First-principles data

## Fe2AlVO6 (space group R3)
spin-polarised G0W0@HSE06 (with PBEsol+U's spin-orbit coupling added) results
splitting of the conduction edge between the spins by G0W0 from HSE06 with spin-orbit coupling: 0.27 eV
band gap by G0W0 from HSE06 with spin-orbit coupling: 2.66 eV
margin from the conduction edge up to the lowest empty d level by G0W0 from HSE06 with spin-orbit coupling: 0.00 eV